Simulation summary

With DFT (PBEsol), we obtain for Cs1 P1 S1 Se2 (space group Immm) a volume of the unit cell of 636.6 Å³ and a number of atoms in the cell of 20.